DFT results

- AgNi₄Nd (F4̄3m): PBEsol+DMFT largest long-lived d-shell local moment in the paramagnetic state 0.169 μ_B, largest instantaneous d-electron local moment 1.015 μ_B, mass enhancement m*/m 1.714